First-principles data

- monoclinic VO2F (space group C2/c, monoclinic): r²SCAN+U+rVV10 unit cell volume (32 atoms) 397.4 Å³, volume per atom 12.42 Å³
- rhombohedral BaAgAu4In2 (space group R-3m, rhombohedral): DFT (r2SCAN) unit cell volume (hexagonal axes) 558.7 Å³, number of formula units Z 3, volume per atom 23.28 Å³
- trigonal Ba3OS2 (space group P-3m1, trigonal): BEEF-vdW unit cell volume (6 atoms) 176.1 Å³, volume per atom 29.35 Å³
- cubic MgYPdRh (space group F-43m, cubic): DFT-PBEsol unit cell volume 283.0 Å³, number of formula units Z 4
- TaRuSb (space group F-43m): DFT (r2SCAN) unit cell volume (Z = 4) 232.9 Å³
- rhombohedral Sn2GeTe6 (space group R-3, rhombohedral): r²SCAN+rVV10 unit cell volume (hexagonal axes, 27 atoms) 799.5 Å³
- HfZrNb2O8 (space group Amm2): MACE-MPA-0 (machine-learned potential) unit cell volume 268.4 Å³, number of formula units Z 2
- rhombohedral LuIn2GaO6 (space group R3, rhombohedral): vdW-DF unit cell volume (hexagonal axes) 396.0 Å³, number of formula units Z 3
- YScBN3 (space group Imm2): MACE-MPA-0 (machine-learned potential) unit cell volume (Z = 2) 141.7 Å³
- tetragonal LiBeP (space group P4/nmm, tetragonal): PBEsol+D3(BJ) unit cell volume 72.55 Å³, number of atoms in the cell 6
- monoclinic Cr2VTe4 (space group C2/m, monoclinic): r²SCAN+rVV10 unit cell volume (14 atoms) 343.6 Å³, volume per atom 24.54 Å³
- orthorhombic In2S (space group Cmcm, orthorhombic): DFT (r2SCAN) unit cell volume (12 atoms) 297.2 Å³